First-principles data

| Crystal | Symmetry | System | Theory | Result |
|---|---|---|---|---|
| monoclinic Cu2Ga2STe3 | C2, monoclinic | Cr_Cu | the study of a defect (r²SCAN+rVV10, along one configuration coordinate) | FWHM of the defect emission band at 300 K 0.17 eV |
| Sb8Se9S3 | P-1 | As on S's site | the study of a defect (r²SCAN+rVV10, along one configuration coordinate) | FWHM of the defect emission band at 300 K 0.37 eV; defect Huang-Rhys factor S 37.3 |
| monoclinic O2Si | Cm, monoclinic | Ga_Si | the study of a defect (r²SCAN, along one configuration coordinate) | FWHM of the defect emission band at 300 K 0.89 eV; defect Huang-Rhys factor S 17.7 |
| tetragonal AgInMg2Te4 | I-42m, tetragonal | Mn_In | the study of a defect (r²SCAN+rVV10, along one configuration coordinate) | FWHM of the defect emission band at 300 K 0.17 eV |